Task: estimate the HSE06 + spin-orbit coupling result for positive charge carriers (holes) in rhombohedral KSn2(PO4)3 (R-3) (remark: The holes are so heavy that they may hop rather than move in bands, which the calculation assumes).
Answer: Seebeck coefficient at 900 K (doping 1e+18 per cm³) 871 μV/K, Seebeck coefficient at 900 K (doping 1e+19 per cm³) 672 μV/K, Seebeck coefficient at 900 K (doping 1e+20 per cm³) 474 μV/K and Seebeck coefficient at 900 K (doping 1e+21 per cm³) 277 μV/K